Simulation summary

Task: estimate the r²SCAN result for Pt5CrNb (No. 139).
Answer: cell volume (56 atoms) 853.4 Å³

Task: estimate the HSE result for AlNb2W (No. 123).
Answer: volume of the conventional unit cell (4 atoms) 67.04 Å³

Q: What does r2SCAN+rVV10 give for BiLu3Rb4O8 (No. 194)?
A: The unit-cell volume (Z = 2) is 532.2 Å³ and the volume per atom is 16.63 Å³.

Task: estimate the GGA-PBEsol result for PtCuSr3O6 (No. 15).
Answer: unit cell volume (Z = 4) 597.7 Å³